DFT results

Task: estimate the r²SCAN+rVV10 result for Ca[B(OH)4]2 in #2.
Answer: ⟨V_Bader⟩(Ca) 11.7 Å^3, ⟨V_Bader⟩(H) 1.7 Å^3, ⟨V_Bader⟩(B) 1.2 Å^3 and ⟨V_Bader⟩(O) 14.2 Å^3

Q: What does DFT-r2SCAN give for MgGa in #63?
A: The average Mg Bader charge is 1.53 e and the average Ga Bader charge is -1.53 e.

Q: What does DFT-r2SCAN give for Co3Ni2Pt2 in #12?
A: The electric field gradient Vzz at Ni is -0.65 ×10²¹ V/m², the Ni quadrupolar coupling constant CQ (absolute value) is 2.56 MHz and the maximum nickel nuclear quadrupole resonance (NQR) frequency is 1.47 MHz.

Task: estimate the HSEsol result for BaAgGe in P4/nmm.
Answer: density of electronic states g(E) within roughly 0.2 eV on either side of the Fermi level 0.667 states/eV per atom

Task: estimate the r²SCAN+rVV10 result for BaAu2SnSe3S in P1 (at 300 K).
Answer: median mean free path Λ of thermal energy carriers 12 nm, median group velocity vg of the heat carriers 1.1 km/s and median lifetime of heat-carrying phonons 11 ps

Task: estimate the DFT (LDA) result for BaNd2ZnO5 in #140 (remark: 4f levels left out).
Answer: calculated bandgap 2.9 eV

Task: estimate the DFT-r2SCAN result for VMnRu2 in #225.
Answer: unscreened free-electron (Drude) plasma energy 4.51 eV, energy of the lowest plasmon mode 10.13 eV, opaque-surface solar absorptance α_sol 37 %, visible light transmittance of a 10 nm film 9 % and ⟨ε2^inter⟩ (800–2500 nm) 42

Task: estimate the r²SCAN+rVV10 with HSE06 band edges result for monoclinic Al2O3(100) covered by AlAs(100).
Answer: valence band step from Al2O3 to AlAs 3.79 eV and conduction band step from Al2O3 to AlAs -0.87 eV

Task: estimate the DFT-r2SCAN result for TiCu6Be6 in Immm.
Answer: ε′(633 nm) -10 and imaginary relative permittivity (2nk) at 633 nm 19

Task: estimate the DFT-r2SCAN result for VNi14As in #123.
Answer: ΔE_hull 53 meV/atom, energy of cohesion 4.59 eV/atom and theoretical density 9.12 g/cm³

Task: estimate the r²SCAN+rVV10 result for K2YGaBr6 in #146.
Answer: formation energy -1.7 eV/atom

Task: estimate the DFT-HSE06 result for Li3TmBi2Se6 in #12 (remark: 4f levels left out).
Answer: calculated bandgap 2.2 eV